## antiperovskite Ca3BiN (Pm-3m), holes
HSE06 + SOC results
Seebeck coefficient at 300 K and a carrier concentration of 1e+18 cm⁻³: 311 μV/K
Seebeck coefficient at 300 K and a carrier concentration of 1e+19 cm⁻³: 136 μV/K
Seebeck coefficient at 300 K and a carrier concentration of 1e+20 cm⁻³: 41 μV/K

## ordered Sc0.25Al0.75N (Cm), electrons
r²SCAN + SOC results
maximum S²σ/τ at 300 K for abs(S) ≥ 100 μV/K: 14 ×10¹⁰ W/(m K² s)

## K2NaRuCl6 (C2/m)
DFT-HSE06 results
magnitude of the largest Ru magnetic moment within atomic spheres: 0.77 Bohr magnetons

## BaSrAsI (R3m)
HISS results
calculated energy band gap: 2.25 eV

## Mg4ZnSe5 (R3m)
ensemble Monte Carlo (on r²SCAN's valleys corrected by HSE06) results
electron drift mobility in the field direction from Monte Carlo simulation: 380 cm2/V·s
mean electron velocity over the first 50 nm of travel (E = 100 kV/cm): 1.94 10⁷ cm/s

## NiAl2 (Fm-3m)
HISS results
remark: doubtful
mean density of states in a window of roughly ±0.4 eV centred on EF: 0.280 states/eV per atom

## Bi7O5F11 (C2)
DFT-r2SCAN results
remark: signs depend on the cell's orientation
electro-optic tensor element r22: 0.24 pm/V
electro-optic tensor element r41: -0.02 pm/V

## In4P2AsSb (I-4)
GFN1-xTB (tight binding) results
bulk modulus B: 59 GPa